First-principles data

TaNiP [P6_3/mmc, No. 194]
functional: PET-OMat-S (machine-learned potential)
c44: 124.7 GPa
ν_H: 0.297
polycrystalline longitudinal sound velocity: 5.834 km/s
transverse wave speed c_T in a polycrystalline solid: 3.133 km/s
θ_D from the mean sound velocity: 437.2 K

Y3AuZn2 [P-3m1, No. 164]
functional: PET-OMAD-S (machine-learned potential)
c44: 28.58 GPa
ν_H: 0.304
polycrystalline longitudinal sound velocity: 3.892 km/s
transverse wave speed c_T in a polycrystalline solid: 2.065 km/s
θ_D from the mean sound velocity: 245.1 K

CoAl8 [I4/mmm, No. 139]
functional: PET-OMat-S (machine-learned potential)
remark: doubtful: the cell is unstable against strain in DFT
c44: 16.16 GPa
ν_H: 0.393
polycrystalline longitudinal sound velocity: 6.081 km/s
transverse wave speed c_T in a polycrystalline solid: 2.550 km/s
θ_D from the mean sound velocity: 346.5 K

Hf2MnPd [Fm-3m, No. 225]
functional: PBEsol
c44: 59.63 GPa
ν_H: 0.354
polycrystalline longitudinal sound velocity: 4.375 km/s
transverse wave speed c_T in a polycrystalline solid: 2.080 km/s
θ_D from the mean sound velocity: 274.1 K

Co7Au [Fm-3m, No. 225]
functional: PBEsol
c44: 155.0 GPa
largest atomic spin magnetic moment: 1.686 μB
ν_H: 0.303
polycrystalline longitudinal sound velocity: 5.717 km/s
transverse wave speed c_T in a polycrystalline solid: 3.042 km/s
θ_D from the mean sound velocity: 450.9 K

CuCNSe [R3m]
functional: PET-OMat-S+D3(BJ) (machine-learned potential)
c44: 6.65 GPa
ν_H: 0.374
polycrystalline longitudinal sound velocity: 4.308 km/s
transverse wave speed c_T in a polycrystalline solid: 1.932 km/s
θ_D from the mean sound velocity: 242.0 K

TiTa3Nb2C6 [P3m1, No. 156]
functional: MACE-MPA-0 (machine-learned potential)
c44: 228.9 GPa
ν_H: 0.252
polycrystalline longitudinal sound velocity: 7.580 km/s
transverse wave speed c_T in a polycrystalline solid: 4.364 km/s
θ_D from the mean sound velocity: 646.8 K

BeZnGe2Bi4 [I-4, No. 82]
functional: PET-OMat-S (machine-learned potential)
c44: 26.15 GPa
ν_H: 0.292
polycrystalline longitudinal sound velocity: 3.081 km/s
transverse wave speed c_T in a polycrystalline solid: 1.671 km/s
θ_D from the mean sound velocity: 176.5 K

Zn2GaPN4 [I-4, No. 82]
functional: PET-OMAD-S (machine-learned potential)
c44: 133.6 GPa
ν_H: 0.287
polycrystalline longitudinal sound velocity: 7.448 km/s
transverse wave speed c_T in a polycrystalline solid: 4.070 km/s
θ_D from the mean sound velocity: 615.4 K

Cs4RuO4 [I4/m]
functional: PBEsol
remark: not the ground state
c44: 4.79 GPa
largest atomic spin magnetic moment: 1.048 μB
ν_H: 0.329
polycrystalline longitudinal sound velocity: 2.572 km/s
transverse wave speed c_T in a polycrystalline solid: 1.300 km/s
θ_D from the mean sound velocity: 150.9 K

MnRu5Ga4 [P4/mmm]
functional: MACE-MPA-0 (machine-learned potential)
c44: 102.0 GPa
ν_H: 0.294
polycrystalline longitudinal sound velocity: 5.812 km/s
transverse wave speed c_T in a polycrystalline solid: 3.138 km/s
θ_D from the mean sound velocity: 434.5 K

Pb2Mg3SnS6 [P3m1, No. 156]
functional: PBEsol
c44: 49.47 GPa
ν_H: 0.271
polycrystalline longitudinal sound velocity: 4.729 km/s
transverse wave speed c_T in a polycrystalline solid: 2.649 km/s
θ_D from the mean sound velocity: 317.3 K

AgCuZn2 [P63/mmc]
functional: PET-MAD-S 1.6 (machine-learned potential)
c44: 18.58 GPa
ν_H: 0.422

MgCd4S2Te3 [R3m, No. 160]
functional: PET-MAD-S 1.6 (machine-learned potential)
c44: 12.10 GPa
ν_H: 0.354
polycrystalline longitudinal sound velocity: 3.526 km/s
transverse wave speed c_T in a polycrystalline solid: 1.674 km/s
θ_D from the mean sound velocity: 179.2 K

Zr2Sn [I4/mcm, No. 140]
functional: MACE-MPA-0 (machine-learned potential)
c44: 67.21 GPa
ν_H: 0.279
polycrystalline longitudinal sound velocity: 4.832 km/s
transverse wave speed c_T in a polycrystalline solid: 2.675 km/s
θ_D from the mean sound velocity: 313.0 K

RuAgZn2 [Fm-3m]
functional: PBEsol
c44: 97.34 GPa
direction-averaged Drude plasma frequency: 4.856 eV
⟨ρλ⟩ (orientational average): 14.70 10⁻¹⁶ Ω m²
ν_H: 0.331
polycrystalline longitudinal sound velocity: 4.955 km/s
transverse wave speed c_T in a polycrystalline solid: 2.489 km/s